DFT (r2SCAN) gives Zn4Rh2La3 in C2/m a La 5d orbital occupancy per atom of 2.5, a La 5d-band center vs. E_F (occupied states) of -2.19 eV, a La 4f orbital occupancy per atom of 0.2, a La 4f-band center vs. E_F (occupied states) of -1.66 eV, a Rh 4d orbital occupancy per atom of 8.5 and a Rh 4d-band center vs. E_F (occupied states) of -2.26 eV.
r2SCAN+rVV10 gives NpBi2Rb3Se6 in C2/m a Np 5f orbital occupancy per atom of 4.2, a Np 5f-band center vs. VBM (occupied states) of -0.29 eV, a Se 4p orbital occupancy per atom of 4.8 and a Se 4p-band center vs. VBM (occupied states) of -2.50 eV.
r2SCAN+rVV10 gives ordered Cs0.75Rb0.25H in I4/mmm a Cs 5p orbital occupancy per atom of 6.0, a Cs 5p-band center vs. VBM (occupied states) of -8.38 eV, a Rb 4p orbital occupancy per atom of 6.0, a Rb 4p-band center vs. VBM (occupied states) of -11.01 eV, a H 1s orbital occupancy per atom of 1.6 and a H 1s-band center vs. VBM (occupied states) of -0.69 eV.
DFT (r2SCAN) predicts that ordered Cd0.5Zn0.5O in P3m1 has a Cd 4d orbital occupancy per atom of 9.9, a Cd 4d-band center vs. VBM (occupied states) of -6.72 eV, a Zn 3d orbital occupancy per atom of 9.9, a Zn 3d-band center vs. VBM (occupied states) of -4.61 eV, an O 2p orbital occupancy per atom of 5.4 and an O 2p-band center vs. VBM (occupied states) of -2.47 eV.
DFT (r2SCAN) gives Ni12La2Si7 in P-6 a La 5d orbital occupancy per atom of 2.5, a La 5d-band center vs. E_F (occupied states) of -3.13 eV, a La 4f orbital occupancy per atom of 0.2, a La 4f-band center vs. E_F (occupied states) of -2.16 eV, a Ni 3d orbital occupancy per atom of 8.9 and a Ni 3d-band center vs. E_F (occupied states) of -2.28 eV.
DFT (r2SCAN) gives Mn2NbHf in P4/mmm a Hf 5d orbital occupancy per atom of 3.3, a Hf 5d-band center vs. E_F (occupied states) of -1.90 eV, a Nb 4d orbital occupancy per atom of 4.6, a Nb 4d-band center vs. E_F (occupied states) of -1.73 eV, a Mn 3d orbital occupancy per atom of 5.6 and a Mn 3d-band center vs. E_F (occupied states) of -2.44 eV.
DFT (r2SCAN) predicts that InRu5Y2Si2 in P4/mbm has an Y 4d orbital occupancy per atom of 2.0, an Y 4d-band center vs. E_F (occupied states) of -2.32 eV, a Ru 4d orbital occupancy per atom of 7.5, a Ru 4d-band center vs. E_F (occupied states) of -1.99 eV, an In 5s orbital occupancy per atom of 1.0 and an In 5s-band center vs. E_F (occupied states) of -6.04 eV.
DFT (r2SCAN) gives ScTi2N in Cmmm a Sc 3d orbital occupancy per atom of 1.8, a Sc 3d-band center vs. E_F (occupied states) of -1.16 eV, a Ti 3d orbital occupancy per atom of 2.8, a Ti 3d-band center vs. E_F (occupied states) of -1.32 eV, a N 2p orbital occupancy per atom of 4.2 and a N 2p-band center vs. E_F (occupied states) of -4.74 eV.
r2SCAN+rVV10 gives Th2LaK3Te6 in C2/m a Th 5f orbital occupancy per atom of 0.5, a Th 5f-band center vs. E_F (occupied states) of -2.75 eV, a Te 5s orbital occupancy per atom of 1.7, a Te 5s-band center vs. E_F (occupied states) of -11.84 eV, a Te 5p orbital occupancy per atom of 4.6 and a Te 5p-band center vs. E_F (occupied states) of -3.47 eV.
r2SCAN+U predicts that SrLa2Fe2O7 in I4/mmm has an O 2p orbital occupancy per atom of 5.0 and an O 2p-band center vs. VBM (occupied states) of -2.43 eV.
r2SCAN+rVV10 predicts that SnBiKBr6 in P4_2nm has a K 3p orbital occupancy per atom of 6.0, a K 3p-band center vs. VBM (occupied states) of -12.76 eV, a Bi 6s orbital occupancy per atom of 2.0, a Bi 6s-band center vs. VBM (occupied states) of -10.22 eV, a Bi 6p orbital occupancy per atom of 2.0 and a Sn 5s orbital occupancy per atom of 1.9.
DFT (r2SCAN) predicts that PdNiTaTi in P4mm has a Ti 3d orbital occupancy per atom of 2.8, a Ti 3d-band center vs. E_F (occupied states) of -1.80 eV, a Ta 5d orbital occupancy per atom of 4.1, a Ta 5d-band center vs. E_F (occupied states) of -2.36 eV, a Ni 3d orbital occupancy per atom of 8.8 and a Ni 3d-band center vs. E_F (occupied states) of -2.03 eV.
r2SCAN+rVV10 predicts that PaTl2Rb3Se6 in C2/m has a Rb 4p orbital occupancy per atom of 6.0, a Rb 4p-band center vs. E_F (occupied states) of -11.05 eV, a Tl 6s orbital occupancy per atom of 1.6, a Tl 6s-band center vs. E_F (occupied states) of -4.78 eV, a Tl 6p orbital occupancy per atom of 1.2 and a Pa 6d orbital occupancy per atom of 2.8.
DFT (r2SCAN) gives CuCe2Ge6 in Amm2 a Ce 5d orbital occupancy per atom of 2.4, a Ce 5d-band center vs. E_F (occupied states) of -2.72 eV, a Ce 4f orbital occupancy per atom of 1.1, a Ce 4f-band center vs. E_F (occupied states) of -0.40 eV, a Cu 3d orbital occupancy per atom of 9.6 and a Cu 3d-band center vs. E_F (occupied states) of -4.09 eV.
DFT (r2SCAN) gives Ir4RhMn in C2/m a Mn 3d orbital occupancy per atom of 5.6, a Mn 3d-band center vs. E_F (occupied states) of -2.94 eV, a Rh 4d orbital occupancy per atom of 8.2, a Rh 4d-band center vs. E_F (occupied states) of -3.28 eV, an Ir 5d orbital occupancy per atom of 7.9 and an Ir 5d-band center vs. E_F (occupied states) of -3.75 eV.
DFT (r2SCAN) gives RhZnAgF6 in P-31c a F 2p orbital occupancy per atom of 5.6 and a F 2p-band center vs. VBM (occupied states) of -4.84 eV.
DFT (r2SCAN) gives Pd2SrAsH in Cmcm a H 1s orbital occupancy per atom of 1.3 and a H 1s-band center vs. E_F (occupied states) of -5.24 eV.
DFT (r2SCAN) gives SrGe(BO3)2 in R-3 an O 2p orbital occupancy per atom of 5.0 and an O 2p-band center vs. VBM (occupied states) of -2.50 eV.
DFT (r2SCAN) gives PaScAgS4 in Imma a S 3p orbital occupancy per atom of 4.7 and a S 3p-band center vs. VBM (occupied states) of -3.81 eV.
r2SCAN+U gives Co3Cu3Te2O16 in P1 a Cu 3d orbital occupancy per atom of 9.0, a Cu 3d-band center vs. VBM (occupied states) of -3.40 eV, a Co 3d orbital occupancy per atom of 7.0, a Co 3d-band center vs. VBM (occupied states) of -3.10 eV, a Te 5s orbital occupancy per atom of 0.7 and a Te 5s-band center vs. VBM (occupied states) of -10.24 eV.
DFT (r2SCAN) gives La2O2Se in I4/mmm a La 5d orbital occupancy per atom of 1.3, a La 5d-band center vs. VBM (occupied states) of -2.85 eV, a La 4f orbital occupancy per atom of 0.2, a La 4f-band center vs. VBM (occupied states) of -2.08 eV, an O 2p orbital occupancy per atom of 4.7 and an O 2p-band center vs. VBM (occupied states) of -2.74 eV.
r2SCAN+U+rVV10 gives PbVO2H2F3 in P-1 a Pb 6s orbital occupancy per atom of 1.9, a Pb 6s-band center vs. VBM (occupied states) of -6.34 eV, a Pb 6p orbital occupancy per atom of 0.8, a Pb 6p-band center vs. VBM (occupied states) of -4.79 eV, a V 3d orbital occupancy per atom of 3.0 and a V 3d-band center vs. VBM (occupied states) of -2.19 eV.
DFT (r2SCAN) predicts that ordered Hf0.5Zr0.5Fe2 in F-43m has a Hf 5d orbital occupancy per atom of 3.1, a Hf 5d-band center vs. E_F (occupied states) of -2.36 eV, a Zr 4d orbital occupancy per atom of 3.2, a Zr 4d-band center vs. E_F (occupied states) of -2.38 eV, a Fe 3d orbital occupancy per atom of 6.7 and a Fe 3d-band center vs. E_F (occupied states) of -2.54 eV.
DFT (r2SCAN) gives Co13Y3B2 in P6/mmm an Y 4d orbital occupancy per atom of 2.3, an Y 4d-band center vs. E_F (occupied states) of -2.83 eV, a Co 3d orbital occupancy per atom of 7.8, a Co 3d-band center vs. E_F (occupied states) of -2.66 eV, a B 2p orbital occupancy per atom of 2.7 and a B 2p-band center vs. E_F (occupied states) of -4.16 eV.
DFT (r2SCAN) gives GaNiU in P-62m a U 6d orbital occupancy per atom of 2.9, a U 6d-band center vs. E_F (occupied states) of -2.90 eV, a U 5f orbital occupancy per atom of 2.9, a U 5f-band center vs. E_F (occupied states) of -0.92 eV, a Ni 3d orbital occupancy per atom of 8.7 and a Ni 3d-band center vs. E_F (occupied states) of -2.56 eV.
DFT (r2SCAN) gives W2Ti4Ge5 in Ibam a Ge 4p orbital occupancy per atom of 3.0 and a Ge 4p-band center vs. E_F (occupied states) of -3.91 eV.
DFT (r2SCAN) predicts that BiFe6Sc12 in Im-3 has a Sc 3d orbital occupancy per atom of 1.9, a Sc 3d-band center vs. E_F (occupied states) of -1.46 eV, a Fe 3d orbital occupancy per atom of 6.9, a Fe 3d-band center vs. E_F (occupied states) of -2.26 eV, a Bi 6s orbital occupancy per atom of 1.7 and a Bi 6s-band center vs. E_F (occupied states) of -11.73 eV.
DFT (r2SCAN) predicts that Sc15C19 in P4/mnc has a Sc 3d orbital occupancy per atom of 1.7, a Sc 3d-band center vs. E_F (occupied states) of -2.79 eV, a C 2p orbital occupancy per atom of 3.3 and a C 2p-band center vs. E_F (occupied states) of -3.86 eV.
DFT (r2SCAN) gives Ga4ZnPt3Ba2 in P-4m2 a Ga 4s orbital occupancy per atom of 1.4, a Ga 4s-band center vs. E_F (occupied states) of -6.30 eV, a Ga 4p orbital occupancy per atom of 2.4 and a Ga 4p-band center vs. E_F (occupied states) of -3.02 eV.
DFT (r2SCAN) gives Ga8Ge in Fmmm a Ge 4p orbital occupancy per atom of 2.5 and a Ge 4p-band center vs. E_F (occupied states) of -3.49 eV.
DFT (r2SCAN) predicts that KTlSeO3 in P-3m1 has a K 3p orbital occupancy per atom of 6.0, a K 3p-band center vs. VBM (occupied states) of -11.93 eV, a Tl 6s orbital occupancy per atom of 1.9, a Tl 6s-band center vs. VBM (occupied states) of -3.58 eV, a Tl 6p orbital occupancy per atom of 0.6 and a Tl 6p-band center vs. VBM (occupied states) of -2.34 eV.
DFT (r2SCAN) predicts that Hg2PbO4 in C2/m has a Pb 6s orbital occupancy per atom of 1.0, a Pb 6s-band center vs. VBM (occupied states) of -6.97 eV, a Pb 6p orbital occupancy per atom of 0.9, a Pb 6p-band center vs. VBM (occupied states) of -3.45 eV, a Hg 5d orbital occupancy per atom of 9.7 and a Hg 5d-band center vs. VBM (occupied states) of -5.45 eV.